r2SCAN+SOC gives GaB2N2P (space group P3m1) a cell volume per atom of 10 Å3/atom. DFT-PBEsol predicts that GaBNP (space group P3m1) (+2.4% biaxial strain in the (0001) plane) has an out-of-plane strain normal to (0001) of -0.520 %. r2SCAN+rVV10 gives Sn2SiS4 (space group C2/c) a m$_h$* along the heaviest direction of 11.13 m_e, a splitting between the top two valence bands at the VBM of 1.10 eV, a minimum CB to CB+1 separation ΔE$_{min}$ around the CBM of 0.66 eV, a minimum VB1–VB2 splitting over states near the VBM of 0.71 eV and an average in-plane hole effective mass of 1.09 m_e. HSE06@PBE gives the (110) TeZn surface (space group F$\bar{4}$3m) (slab thickness = 19.3 Å) a theoretical E$_g$ (direct) of 2.452 eV. Experimentally, bulk TeZn (F-43m) has a band gap of 2.3 eV (300 K).